First-principles data

formula, symmetry, case, functional, remark, result
MnP, Cmcm, -, PBEsol+DMFT, -, largest local d moment surviving at long times in the paramagnet 0.490 μ_B; maximum instantaneous local moment of a d shell 1.948 μ_B; ratio of the quasiparticle effective mass to the band mass 1.590
ZrNbRe2, P4/mmm, +1.12% [100]/[001] shear strain, PET-OMAD-S (machine-learned potential), without LO-TO splitting, ω_max(Γ) 264 cm-1
Ca6SnO8, Fm-3m, mobile electrons, r²SCAN+SOC, -, thermopower S with 1e+18 carriers/cm³ at 300 K -382 uV/K; thermopower S with 1e+19 carriers/cm³ at 300 K -193 uV/K; thermopower S with 1e+20 carriers/cm³ at 300 K -59 uV/K
ordered Hf0.5Zr0.5O2, Cmmm, -, r²SCAN, -, "u_rms(Hf) along a at 298 K 0.059 angstrom; rms displacement of Hf along the b axis at 298 K 0.067 angstrom; root mean square atomic displacement (Hf, ∥ c, 298 K) 0.053 angstrom; u_rms(Zr) along a at 298 K 0.073 angstrom; rms displacement of Zr along the b axis at 298 K 0.060 angstrom; root mean square atomic displacement (Zr, ∥ c, 298 K) 0.053 angstrom"
K2NaAlBi2, Ibam, -, r²SCAN+rVV10, -, principal component of the electric field gradient at the bismuth site -37.6 ×10²¹ V/m²; (Vxx − Vyy)/Vzz at the Bi site 0.03; Bi quadrupolar coupling constant CQ (absolute value) 384 MHz; highest pure quadrupole resonance frequency of bismuth 64.0 MHz
Cs2PdPo2, Immm, -, r²SCAN+rVV10, -, hull distance 0.0 meV atom⁻¹; energy of cohesion 2.98 eV atom⁻¹; theoretical density 6.52 g/cm³; SOC-corrected formation energy -0.746 eV atom⁻¹
NbW2Fe9, R-3m, -, r²SCAN, -, density of states at the Fermi energy 0.87 per eV per atom
ordered UOI0.5Br0.5, P4mm, -, r²SCAN+rVV10, -, U 6d PDOS per atom integrated over occupied states 1.4; occupied U 6d band centre relative to the VBM -5.72 eV; U 5f PDOS per atom integrated over occupied states 3.2; occupied U 5f band centre relative to the VBM -0.48 eV; O 2p PDOS per atom integrated over occupied states 4.7; occupied O 2p band centre relative to the VBM -5.87 eV
CaZr2TeO8, Cmmm, Li on Ca's site, r²SCAN with HSE06 band edges, -, "ZPL position for electron capture by a center of charge 0 3.12 eV; lattice reorganization energy λ (e⁻ capture, initial q = 0) 1.75 eV; mean phonon energy Eph for capture of an electron by the 0 charge state 54 meV; lower limit on the Huang–Rhys factor for electron capture by a center of charge 0 32.2; classical electron capture barrier ΔEb (initial charge 0) 0.27 eV; Eem (radiative e⁻ capture, initial charge 0) 1.37 eV"
high-temperature La2WO6, -, "F-on-O substitution (F_{O}), crystallographic site 2a located at 0, 0.01, 0.54", HSE06, further charges may be stable, (+1/0) CTL above the VBM 3.75 eV; (+1/0) CTL below the CBM 0.59 eV
H6Si2C2O3, P321, -, r²SCAN+rVV10, -, sliding barrier ΔE_slide 0.30 meV Å⁻²; interlayer sliding barrier (at the harder gap if there are two) 0.30 meV Å⁻²
Cu2CdGeSe2S2, P-42m, (2+2) SL, PET-OMAD-S (machine-learned potential), -, cell volume per atom 20.9 A^3/atom